Simulation summary

I4NaO12Y (space group #9) by r²SCAN+rVV10 → total moment μ_tot 0.00 μB per formula unit
CrAl8 (space group I4/mmm) by DFT (r2SCAN) → magnetic moment 3.20 μB per formula unit
AgCr2S4 (space group #160) by r²SCAN+rVV10 (remark: the magnetic order is undecided) → magnetic moment 5.01 μB per formula unit
Ra4Cu3TeO12 (space group R-3m) by DFT (r2SCAN) (remark: the magnetic order is undecided) → magnetic moment per formula unit 2.72 μB